DFT results

SiPt in I-4m2, #119 | PET-OMAD-S (machine-learned potential) | unit cell volume: 61.25 Å³ | number of atoms in the cell: 4
SnSc2FeO6 in P1, #1 | r2SCAN+U | unit cell volume (10 atoms): 117.2 Å³
PbSiP2 in P3m1, #156 | PBE+D3 | unit cell volume (Z = 1): 104.8 Å³
ilmenite cadmium titanate in R-3, #148 | SevenNet-0 (machine-learned potential) | conventional cell volume (hexagonal axes, Z = 6): 368.5 Å³ | volume per atom: 12.28 Å³
Al6CuNi in P-6m2, #187 | LDA | volume of the unit cell: 115.4 Å³ | number of formula units Z: 1
CdAg2SiSe4 in I-42m, #121 | PET-MAD-S 1.6 (machine-learned potential) | conventional cell volume: 411.5 Å³ | number of formula units Z: 2
Sc3O2N in Immm, #71 | r2SCAN | cell volume V (Z = 2): 133.2 Å³
PdSe2 (palladium diselenide) in C2/c, #15 | r2SCAN+rVV10 | unit cell volume: 245.0 Å³ | number of atoms in the cell: 12
B1 niobium monocarbide | PBE | unit-cell volume: 89.79 Å³ | number of formula units Z: 4 | volume per atom: 11.22 Å³
B8O3S6 in P321, #150 | r2SCAN+rVV10 | conventional cell volume: 720.6 Å³ | number of atoms in the cell: 51
Sn2ZnMgO6 in R3, #146 | SevenNet-0 (machine-learned potential) | cell volume V (hexagonal axes, 30 atoms): 354.8 Å³ | volume per atom: 11.83 Å³
Pb5Na in Cmmm, #65 | r2SCAN | volume of the conventional unit cell (Z = 2): 360.2 Å³
WMo5Si2 in P-4m2, #115 | r2SCAN-L | volume of the unit cell: 118.1 Å³ | number of formula units Z: 1
ordered AlP0.2As0.8 in I-4, #82 | PBE | unit-cell volume: 461.9 Å³ | number of atoms in the cell: 20 | volume per atom: 23.09 Å³
SnMg4SiO8 in F-43m, #216 | PBEsol | unit-cell volume: 584.0 Å³ | number of atoms in the cell: 56 | volume per atom: 10.43 Å³
Cu3Ti5 in Im-3m, #229 | r2SCAN | unit cell volume (16 atoms): 236.3 Å³